First-principles data

Ag$_{2}$GeRaSe$_{4}$ in I222 by HSE -> calculated lowest direct bandgap 1.10 eV, calculated SOC-corrected band gap 1.10 eV, calculated minimum direct band gap with spin-orbit coupling 1.10 eV
FeO$_{6}$TaZn$_{2}$ in P2$_{1}$/m by r²SCAN+U -> electron band mass 11.00 m₀
Ba(AsF6)2 in P-1 by r²SCAN+rVV10 -> ΔH$_{f}$ -2.79 eV atom⁻¹
trigonal CaMg$_{2}$Bi$_{2}$(0001) with a cubic indium antimonide (111)A overlayer by r²SCAN+rVV10 -> work of separation 0.866 J m⁻², minimum distance across the interface d$_{min}$ 2.86 Å
Na in Im-3m by BEEF-vdW (remark: from a calculation that gave no moduli) -> elastic constant C$_{44}$ 5.3 GPa, elastic constant C$_{66}$ 5.3 GPa; vs measured: C44 4.19 GPa (single crystal, 299 K, adiabatic)
Mg$_{2}$PoSe in I$\bar{4}$2d by r²SCAN shifted to the HSE06 gap with spin–orbit coupling -> calculated onset energy in excess of the band gap E$_{g}$ 0.13 eV, threshold energy for direct absorption of 10 per micrometer 3.35 eV, optical absorption coefficient for vertical transitions at a wavelength of 589 nm 1.6 per μm, ideal solar cell efficiency for a 0.5 μm thick absorber with direct absorption only 21.2 %
C$_{2}$GeNb$_{4}$Sb in P$\bar{6}$m2 by r²SCAN -> 11 component of the elastic stiffness tensor in Voigt notation 265 GPa, 12 component of the elastic stiffness tensor in Voigt notation 133 GPa, 13 component of the elastic stiffness tensor in Voigt notation 163 GPa, 33 component of the elastic stiffness tensor in Voigt notation 274 GPa, 44 component of the elastic stiffness tensor in Voigt notation 136 GPa
BrHTeZr in R3m by r²SCAN+rVV10 -> principal EFG component V$_{zz}$ at the Zr site 1.66 ×10²¹ V/m², η of the EFG at Zr 0.00, magnitude of C$_{Q}$(Zr) 7.08 MHz, highest nuclear quadrupole resonance frequency of zirconium 2.13 MHz, principal EFG component V$_{zz}$ at the H site -0.53 ×10²¹ V/m², η of the EFG at H 0.00